MS2 run on hexagonal ThNi2H2 in P6/mmm finished: unit cell volume (Z = 1) = 55.04 Å³
DFT (PBEsol) run on monoclinic Cd5HgO6 in C2/m finished: unit cell volume = 314.8 Å³, number of formula units Z = 2
DFT (r2SCAN) run on R-phase nickel titanium in P-3 finished: unit cell volume (18 atoms) = 239.9 Å³
DFT (PBEsol) run on Cs5AgO2Te in P4/mmm finished: unit cell volume (Z = 1) = 338.3 Å³, volume per atom = 37.59 Å³
r2SCAN+rVV10 run on NaCuAl2Te4 in Pmn21 finished: unit cell volume = 482.9 Å³, number of formula units Z = 2
DFT (r2SCAN) run on orthorhombic NpMoB4 in Pbam finished: unit cell volume (24 atoms) = 256.3 Å³, volume per atom = 10.68 Å³
PET-OMat-S (machine-learned potential) run on Se in Pm-3m finished: unit cell volume = 22.80 Å³, number of atoms in the cell = 1
PBEsol+D3(BJ) run on orthorhombic Cs2SiP2 in Ibam finished: unit cell volume = 600.8 Å³, number of atoms in the cell = 20